formula & symmetry & method & result \\
\hline
Ca$_{4}$Cu$_{5}$P$_{6}$ & Cmcm & r²SCAN & unit cell volume 1061 Å³; number of formula units Z 4 \\
Sr$_{3}$CaLi$_{2}$ & P4/mmm & HSE06 & unit cell volume 258.5 Å³; number of formula units Z 1 \\
WPCl & P$\bar{6}$m2 & LDA & unit cell volume (Z = 2) 98.32 Å³ \\
Tl2LuYO4 & P3m1 & r2SCAN+rVV10 & cell volume (8 atoms) 134.1 Å³; volume per atom 16.76 Å³ \\